Q: What does HSE06 hybrid DFT give for Sb_Te in CaTe2O5 [P21/c, No. 14] (atomic position 4e: 0.35, 0.14, 0.49)?
A: The trap level E_t − E_v (+/-) is 1.60 eV and the trap depth E_c − E_t (+/-) is 3.12 eV.

Q: What does HSE06 hybrid DFT give for Na2CO3 [C2/m]?
A: The theoretical minimum direct band gap is 6.06 eV.

Q: What does GGA-PBEsol give for Cu2GeSSe2 [Cmc21, No. 36]?
A: The formation energy from the elements is -0.25 eV atom⁻¹.

Q: What does r2SCAN+rVV10 give for a-Si35.1O54.5N10.4 (remark: a learned potential made the glass; the cells have voids; this method failed its lab check; its conductivities tend to be low)?
A: The harmonic Allen-Feldman heat conductivity at 300 K is 0.993 W/(m·K) and the thermal diffusivity α at 300 K is 0.572 mm²/s.

Q: What does r2SCAN meta-GGA give for YTiP (yttrium titanium phosphide) [P4/nmm, No. 129]?
A: The compression modulus is 106 GPa.

Q: What does r2SCAN meta-GGA give for MgPd5Pt6 [Immm]?
A: The density of states at the Fermi energy including spin-orbit interaction is 1.43 per eV per atom.

Task: estimate the r2SCAN meta-GGA result for the W-Mo compound WMo [Cm, No. 8].
Answer: bare conduction-electron plasma energy E_p 7.60 eV, lowest plasmon excitation energy 10.72 eV, solar absorptance at zero transmittance 36 %, light transmittance τ_v of a 10 nm layer 16 %, width of the energy range where the principal components of Re ε differ in sign 0.00 eV and mean imaginary part of the interband dielectric function from 800 to 2500 nm 20

Task: estimate the r2SCAN+rVV10 result for OsSe6 (osmium selenide) [P-3, No. 147].
Answer: formation energy from the elements 0.01 eV atom⁻¹

Task: estimate the r2SCAN with HSE06 band edges result for Se vacancy in Zn3Se2S [Cc] (site 4a at 0.38 0.25 0.63, in the growth that favours it most) (remark: further charges may be stable).
Answer: defect formation energy with E_F halfway between the VBM and CBM 2.07 eV

Q: What does r2SCAN+rVV10 give for Y3Te5 (yttrium telluride) [Pmmm, No. 47]?
A: The cell volume per atom is 30.7 Å³/atom.

Task: estimate the r2SCAN+U result for dicalcium manganate (Ca2MnO4) [I4/mmm, No. 139].
Answer: 11 component of the elastic stiffness tensor in Voigt notation 312 GPa, 12 component of the elastic stiffness tensor in Voigt notation 71.0 GPa, 13 component of the elastic stiffness tensor in Voigt notation 89.5 GPa, 33 component of the elastic stiffness tensor in Voigt notation 303 GPa, 44 component of the elastic stiffness tensor in Voigt notation 91.3 GPa and 66 component of the elastic stiffness tensor in Voigt notation 89.5 GPa

Q: What does r2SCAN meta-GGA give for La2Ni3RuGa4 [P-4m2]?
A: The formation energy from the elements is -0.56 eV atom⁻¹.